Computed values

With r2SCAN, we obtain for CaAl2HfO6 in Pbcn a magnetic moment per formula unit of 0.00 μB.
Calculations on MgSb2O6 in P312 with HSE06 yield a magnetic moment per formula unit of 0.00 μB.
Calculations on Ni7Ru in Fm-3m with r2SCAN (remark: doubtful) yield a magnetic moment per formula unit of 7.10 μB.
Calculations on Ni4SnSiO8 in F-43m with HSE06 (remark: another spin order may be lower) yield a magnetic moment per formula unit of 8.00 μB.
With r2SCAN, we obtain for K2CuC2O6 in Fdd2 a magnetic moment per formula unit of 1.00 μB.
Calculations on K7Ba5Cu7O12 in Cm with HSE06 yield a magnetic moment per formula unit of 0.00 μB.
With r2SCAN, we obtain for RbSrPt2As2 in P-3m1 a magnetic moment per formula unit of 0.00 μB.
With HSE06, we obtain for Ni9GaGe2 in P-3m1 (remark: another spin order may be lower) a magnetic moment per formula unit of 5.00 μB.